| Crystal | Space group | Method | Result |
|---|---|---|---|
| Bi<sub>2</sub>SbS<sub>3</sub> | P-3m1 | DFT (LDA) | unit-cell volume (Z = 1) 138.0 Å³ |
| B33 CuZr | - | DFT-r2SCAN | unit-cell volume (Z = 4) 139.2 Å³; volume per atom 17.40 Å³ |